Simulation summary

XeCl2 (I4/mmm); r2SCAN+D3(BJ); conventional cell volume: 260.6 Å³; number of atoms in the cell: 6
BaPd (Pnma); DFT-PBEsol; volume of the unit cell (Z = 4): 235.3 Å³; volume per atom: 29.42 Å³
Ta3Pb (Cmmm); DFT-HSE06 (remark: doubtful); unit-cell volume: 152.0 Å³; number of formula units Z: 2
BiSbTe3 (P2/m); PBE+D3(BJ); unit cell volume (10 atoms): 326.5 Å³
Cu4Se (P-421c); DFT-PBEsol; conventional cell volume (10 atoms): 139.7 Å³
monoclinic double perovskite Sr2LuTaO6; DFT-PBE; cell volume (Z = 2): 281.6 Å³
TaO (R-3m); DFT-r2SCAN; unit cell volume (hexagonal axes, 12 atoms): 170.8 Å³; volume per atom: 14.23 Å³
LaBiSc2O6 (R3); SevenNet-l3i5 (machine-learned potential); unit cell volume (hexagonal axes): 417.6 Å³; number of formula units Z: 3
CsKNaLiTe2 (Pmm2); r2SCAN+D3(BJ); volume of the conventional unit cell: 210.0 Å³; number of formula units Z: 1
In2Al2As2PSb (Cm); r2SCAN+SOC; conventional cell volume: 420.1 Å³; number of formula units Z: 2
La2RuCuC (P4/mmm); N12; unit-cell volume (5 atoms): 105.1 Å³; volume per atom: 21.02 Å³
ordered YZn2Al1.5Ga0.5 (C222); DFT-PBEsol; cell volume (20 atoms): 354.7 Å³
otavite (CdCO3) (R-3c); SevenNet-0 (machine-learned potential); conventional cell volume (hexagonal axes): 360.6 Å³; number of atoms in the cell: 30
cubic AlBiO3; AM05; unit cell volume: 52.95 Å³; number of formula units Z: 1
ordered Mg0.75Zn0.25S (R3m); DFT-PBEsol; unit cell volume (hexagonal axes, 24 atoms): 519.3 Å³
alpha-GeSe (Pnma); DFT (LDA); unit cell volume: 170.8 Å³; number of formula units Z: 4